Within r2SCAN, La as a dilute alloying solute in HfScN₂ (No. 166) is found to have a dissolution energy of lanthanum of 0.03 eV, a lanthanum solution energy E_sol at saturation of 1.88 eV and a ΔV per La atom of 13.4 Å^3.